DFT (r2SCAN) gives monoclinic magnesium rhodium germanide Mg$_{8}$RhGe$_{2}$ (C2/m) a mean ε2 over 800–2500 nm (interband only, no Drude term) of 29.